When CsAgMnTe$_3$ (space group P2$_1$/m, monoclinic) is calculated with r2SCAN+rVV10, the plasma frequency ω$_p$ is 1.52 eV, the Fermi velocity v$_F$ (rms) is 2.59 ×10⁵ m/s, the figure of merit ρ$_{0λ}$ is 65.0 ×10⁻¹⁶ Ω m², the lowest plasma frequency ω$_p$ is 0.52 eV, the maximum plasma frequency is 2.23 eV and the product of bulk resistivity and mean free path (ρ$_{0λ}$) along the optimal axis is 33.4 ×10⁻¹⁶ Ω m².
When Mg$_8$Pt$_4$B (space group Fd$\bar{3}$m, cubic) is calculated with DFT (r2SCAN), the 1D u$_{rms}$(Mg) at 0 K is 0.060 Å, the 1D u$_{rms}$(Pt) at 0 K is 0.034 Å and the 1D u$_{rms}$(B) at 0 K is 0.063 Å.